DFT results

| Formula | Space group | Case | Theory | Calculated bandgap [eV] | experiment |
|---|---|---|---|---|---|
| lithium nitride | P6/mmm, no. 191 | - | GW (G₀W₀@PBE) | 1.8 | band gap = 2.2 eV (300 K) |
| Al$_{6}$PSb$_{5}$ | Pmmm, no. 47 | at 3 GPa | DFT (PBEsol) | 0.0 | - |
| Hf$_{2}$MnS$_{4}$ | C2/m, no. 12 | - | PBEsol+DMFT | 0.0 | - |
| Cs2NpI4Cl2 | C2/m | - | HSE06 hybrid DFT | 2.4 | - |
| Co$_{2}$Ru$_{4}$Ni$_{6}$Cu$_{3}$ | C2/m, no. 12 | - | HSE06 hybrid DFT | 0.0 | - |
| Y$_{3}$Ni$_{2}$CuAl$_{3}$ | P-62m, no. 189 | - | r2SCAN meta-GGA | 0.0 | - |
| LiAgNpBr$_{6}$ | P-31c, no. 163 | - | r2SCAN+U | 1.6 | - |
| AgCu$_{2}$GeF$_{8}$ | P-1, no. 2 | - | HSE06 hybrid DFT | 0.5 | - |